Computed values

| formula | space group | lab value | method | result |
|---|---|---|---|---|
| Ni9MnV2 | No. 123 | - | r2SCAN meta-GGA | rigidity modulus 108 GPa; Young's modulus of elasticity 279 GPa; Poisson's ratio ν 0.29; ρ 8.63 g cm⁻³; bulk modulus −V(∂P/∂V) 218 GPa; A_U 0.66 |
| Zn5IrZr6 | No. 65 | - | r2SCAN meta-GGA | rigidity modulus 41.2 GPa; Young's modulus of elasticity 111 GPa; Poisson's ratio ν 0.35; ρ 8.10 g cm⁻³; bulk modulus −V(∂P/∂V) 126 GPa; A_U 1.7 |
| AuRhFe2 | No. 123 | - | r2SCAN meta-GGA | rigidity modulus 73.3 GPa; Young's modulus of elasticity 195 GPa; Poisson's ratio ν 0.33; ρ 12.2 g cm⁻³; bulk modulus −V(∂P/∂V) 188 GPa; A_U 1.1 |
| InZnCdOF5 | No. 29 | - | r2SCAN+rVV10 | rigidity modulus 35 GPa; Young's modulus of elasticity 94 GPa |
| TaH | Cccm | TaH (phase not stated): density = 15.1 g/cm³ (given as specific gravity) | r2SCAN meta-GGA | rigidity modulus 76.6 GPa; Young's modulus of elasticity 205 GPa; Poisson's ratio ν 0.34; ρ 14.8 g cm⁻³; bulk modulus −V(∂P/∂V) 212 GPa; A_U 0.14 |
| Zn9Mg2Ba | No. 166 | - | r2SCAN meta-GGA | rigidity modulus 34.3 GPa; Young's modulus of elasticity 87.6 GPa; Poisson's ratio ν 0.28; ρ 6.04 g cm⁻³; bulk modulus −V(∂P/∂V) 64.9 GPa; A_U 0.47 |
| theta-Ga2Cu | - | - | r2SCAN meta-GGA | rigidity modulus 47 GPa; Young's modulus of elasticity 121 GPa |
| InNi6Ti | No. 123 | - | r2SCAN meta-GGA | rigidity modulus 85.7 GPa; Young's modulus of elasticity 224 GPa; Poisson's ratio ν 0.31; ρ 8.92 g cm⁻³; bulk modulus −V(∂P/∂V) 192 GPa; A_U 0.94 |
| LaMg2H7 | P41212 | - | r2SCAN meta-GGA | rigidity modulus 48 GPa; Young's modulus of elasticity 116 GPa |
| SrCa2MgF8 | P2/m | - | r2SCAN meta-GGA | rigidity modulus 33.9 GPa; Young's modulus of elasticity 89.5 GPa; Poisson's ratio ν 0.32; ρ 3.58 g cm⁻³; bulk modulus −V(∂P/∂V) 82.9 GPa; A_U 1.0 |
| La6SbAs3Te2 | No. 12 | - | r2SCAN+rVV10 | rigidity modulus 37.6 GPa; Young's modulus of elasticity 94.8 GPa; Poisson's ratio ν 0.26; ρ 6.28 g cm⁻³; bulk modulus −V(∂P/∂V) 66.0 GPa; A_U 1.5 |
| one-dimensional long-period superstructure Cu3Pd | No. 123 | - | r2SCAN meta-GGA | rigidity modulus 57.8 GPa; Young's modulus of elasticity 156 GPa; Poisson's ratio ν 0.35; ρ 9.96 g cm⁻³; bulk modulus −V(∂P/∂V) 169 GPa; A_U 1.4 |